First-principles data

At the r2SCAN+rVV10 level, ZrSnS3 (space group R-3) shows a unit cell volume (hexagonal axes) of 726.6 Å³ and a number of atoms in the cell of 30. According to PBE+D3(BJ), WMoS4 (space group P-6m2) has a unit cell volume of 104.0 Å³ and a number of formula units Z of 1. At the DFT-r2SCAN level, LiScTe2 (space group I41/amd) shows a unit cell volume of 416.6 Å³ and a number of formula units Z of 4. According to r2SCAN+D4, rutile MgF2 (space group P42/mnm) has a unit cell volume (6 atoms) of 64.68 Å³ and a volume per atom of 10.78 Å³. At the MACE-MPA-0 (machine-learned potential) level, Sc2B2S5O (space group C2) shows a unit cell volume (20 atoms) of 343.9 Å³. At the r2SCAN+U level, delafossite copper(I) aluminate (space group R-3m) shows a unit cell volume (hexagonal axes, Z = 3) of 119.2 Å³ and a volume per atom of 9.930 Å³. According to PET-MAD-S 1.6 (machine-learned potential), AlBNP (space group Pmm2) (remark: doubtful: it relaxed to a cell whose proportions differ from the given one's by over 8%) has a unit cell volume (Z = 1) of 45.25 Å³ and a volume per atom of 11.31 Å³. At the DFT-r2SCAN level, SnGe2Se3 (space group P4/mmm) shows a unit cell volume (12 atoms) of 287.7 Å³. According to SCAN+rVV10, LaRu2Ge2 (space group I4/mmm) has a unit cell volume of 184.2 Å³ and a number of atoms in the cell of 10. According to PET-MAD-S 1.6 (machine-learned potential), CsHF (space group C2/m) has a unit cell volume of 275.4 Å³ and a number of atoms in the cell of 12. According to r2SCAN+rVV10, RbCl (space group Pm-3m) has a unit cell volume (2 atoms) of 58.68 Å³. At the r2SCAN+D4 level, K4Si23 clathrate shows a unit cell volume (54 atoms) of 1081 Å³. According to MACE-MPA-0 (machine-learned potential), W4Nb3 (space group R3m) has a unit cell volume (hexagonal axes, 21 atoms) of 354.9 Å³ and a volume per atom of 16.90 Å³. At the DFT-PBEsol level, InAs4Al2N7 (space group R3m) shows a unit cell volume (hexagonal axes) of 607.9 Å³ and a number of atoms in the cell of 42. At the DFT-r2SCAN level, DyFe2Si2 (space group I4/mmm) shows a unit cell volume of 155.1 Å³ and a number of formula units Z of 2. According to DFT-r2SCAN, Hf6Ge (space group Iba2) has a unit cell volume (140 atoms) of 2955 Å³. At the DFT-r2SCAN level, Al2SiS (space group I-42d) shows a unit cell volume (Z = 4) of 345.1 Å³. According to DFT-HSE06, barium zinc tantalate (space group P-3m1) has a unit cell volume (Z = 1) of 205.8 Å³. According to DFT-PBEsol, Cu4CdHgSn2Te8 (space group Amm2) has a unit cell volume of 945.1 Å³, a number of formula units Z of 2 and a volume per atom of 29.54 Å³. According to DFT (LDA), Sn2PbSi (space group R3m) has a unit cell volume (hexagonal axes, Z = 6) of 726.5 Å³ and a volume per atom of 30.27 Å³. At the MACE-MPA-0 (machine-learned potential) level, TiNbO4 (space group P21) shows a unit cell volume of 128.3 Å³ and a number of formula units Z of 2. At the r2SCAN+rVV10 level, RuWO4 (space group Cmm2) shows a unit cell volume (24 atoms) of 259.9 Å³ and a volume per atom of 10.83 Å³. At the revPBE level, ScNi (space group Pm-3m) shows a unit cell volume (2 atoms) of 32.56 Å³ and a volume per atom of 16.28 Å³. According to DFT-r2SCAN, BeSi4O9 (space group Aem2) has a unit cell volume (Z = 4) of 699.4 Å³.